DFT results

Crystal; Space group; Functional; Result
ZrO2; Pbcn; vdW-DF3-opt2; "unit cell volume 148.9 Å³; number of atoms in the cell 12; volume per atom 12.41 Å³"
K2Na2Ag2SbBi; Pm; SevenNet-l3i5 (machine-learned potential); unit cell volume (8 atoms) 255.4 Å³
Tb3Co5Si; Imma; GGA-PBE; "unit cell volume (36 atoms) 587.5 Å³; volume per atom 16.32 Å³"
Ba2TiSnO6; Pmm2; MACE-MPA-0 (machine-learned potential); "unit cell volume (Z = 1) 140.0 Å³; volume per atom 14.00 Å³"
TaWMo2As4; Amm2; DFT-LDA; unit cell volume (Z = 2) 255.2 Å³
HfV2N; P4/nmm; r²SCAN-L; unit cell volume (Z = 2) 102.3 Å³
CuPd6AuSn4; P-3m1; GGA-PBEsol; "unit cell volume 198.4 Å³; number of formula units Z 1"
ZrZnInAl; Pmmm; DFT-LDA; "unit cell volume 69.84 Å³; number of atoms in the cell 4; volume per atom 17.46 Å³"
Sc4CuZnGa2; R-3m; r²SCAN; "unit cell volume (hexagonal axes) 438.1 Å³; number of formula units Z 3"
PtSiS; Pca21; MS-B86bl; unit cell volume (Z = 4) 194.3 Å³
cubic CoGe; -; r²SCAN; "unit cell volume 96.33 Å³; number of atoms in the cell 8"
Cd2Hg2ZnS5; I-4m2; SevenNet-l3i5+D3(BJ) (machine-learned potential); unit cell volume (20 atoms) 485.8 Å³
Rb2WO4; C2/m; r²SCAN+rVV10; "unit cell volume (Z = 4) 553.3 Å³; volume per atom 19.76 Å³"
BaSnZrNbO6; P4mm; GGA-PBE; "unit cell volume 143.6 Å³; number of atoms in the cell 10"
CuMnF5; P-1; r²SCAN+U; "unit cell volume 88.90 Å³; number of atoms in the cell 7"
Ga3Al5N7P; P3m1; MS1; "unit cell volume 187.6 Å³; number of formula units Z 1"
In3Ga2AlP6; C2; PET-OMat-S (machine-learned potential); unit cell volume (Z = 2) 564.2 Å³
Si3As4; P31c; GGA-PBEsol; "unit cell volume 634.9 Å³; number of atoms in the cell 28"
Ti5NbO10; Amm2; MACE-MPA-0 (machine-learned potential); "unit cell volume (Z = 2) 383.4 Å³; volume per atom 11.98 Å³"
Ti4Ag3Au5; Imm2; GGA-PBEsol; "unit cell volume (24 atoms) 400.4 Å³; volume per atom 16.68 Å³"
CdZn4Te5; I-4m2; Stillinger-Weber (force field); "unit cell volume 588.8 Å³; number of atoms in the cell 20; volume per atom 29.44 Å³"
VNi3RuSi3; I212121; PET-OMat-S (machine-learned potential); "unit cell volume (Z = 4) 380.2 Å³; volume per atom 11.88 Å³"
perovskite-type LaRh3B; -; r²SCAN; unit cell volume (Z = 1) 77.20 Å³
HgCdSTe; R3m; r²SCAN; "unit cell volume (hexagonal axes) 366.4 Å³; number of formula units Z 3"